Simulation summary

IrSi<sub>3</sub>As<sub>2</sub> (P1) | r²SCAN | electron Frohlich coupling 0.098 | electron polaron binding 3.4 meV | electron polaron mass 0.28 m_e | hole Frohlich coupling 0.119 | hole polaron binding 4.1 meV | hole polaron mass 0.51 m_e
MgAgIn (P-6m2) | r²SCAN | resistivity times mean free path along worst axis 14.2 ×10⁻¹⁶ Ω m²
Sb_Si at the NiSi(212)/Si(001) interface, 1.69×10¹⁴/cm² | HSE06 (remark: a lone dopant may differ; an idealized interface; the same calculation in r2SCAN failed its lab check) | electron barrier 0.54 eV | hole barrier 0.61 eV
magnesium copper oxide (MgCuO2) (Cmme), under uniaxial strain of +3% in the [010] direction, other dimensions fixed | r²SCAN | lowest optical phonon at the zone centre (negative if imaginary) 79.76 cm⁻¹
V6CrFe2 (P-3m1) | r²SCAN | states at the Fermi level 0.80 per eV per atom
Ag<sub>2</sub>HgGeTe<sub>2</sub>S<sub>2</sub> (Fmm2), hole carriers | r2SCAN+SOC (remark: The undoped crystal's own electrons and holes change the coefficient by 10 μV/K or more up to 10¹⁹ per cm³ at 300 K, up to 10²⁰ at 600 K and up to 10²⁰ at 900 K, and the second set's often at heavier doping and lower temperature too. Those values, of which some even have their sign reversed, hang on the overlap, and on giving electrons and holes the same relaxation time. r2SCAN can close a real gap. HSE06 gives these bands a gap of 0.43 eV) | highest power factor over relaxation time (300 K) 17 ×10¹⁰ W/(m K² s) | highest power factor over relaxation time (600 K) 37 ×10¹⁰ W/(m K² s) | highest power factor over relaxation time (900 K) 49 ×10¹⁰ W/(m K² s)
ordered W<sub>0.5</sub>Mo<sub>0.5</sub>(100) slab (P4/nmm), film thickness 11.1 Å | r²SCAN | surface energy 3.28 J/m²
HfFe<sub>4</sub>Ag (F-43m) | r²SCAN | sizes of spin moments (with spin-orbit coupling, Hf) 0.55 μB | sizes of spin moments (with spin-orbit coupling, Fe) 2.64 μB | net spin moment (with spin-orbit coupling) 9.18 μB per formula unit